Simulation summary

Crystal, Space group, Theory, Result
SrLi2O2, No. 141, DFT-r2SCAN, cell volume 273.0 Å³; number of formula units Z 4; volume per atom 13.65 Å³
ScAgZr2O6, No. 121, SevenNet-l3i5 (machine-learned potential), cell volume (20 atoms) 259.5 Å³
Os2Be, No. 139, DFT-r2SCAN, cell volume (6 atoms) 71.52 Å³
SnTe2, No. 164, r²SCAN+rVV10, cell volume (Z = 1) 96.84 Å³